Computed values

With DFT-r2SCAN, we obtain for BaAl<sub>5</sub> in P6/mmm a volume of the unit cell (6 atoms) of 130.6 Å³. With r²SCAN+rVV10, we obtain for InSbF6 in R-3 a cell volume (hexagonal axes, Z = 3) of 367.7 Å³ and a volume per atom of 15.32 Å³.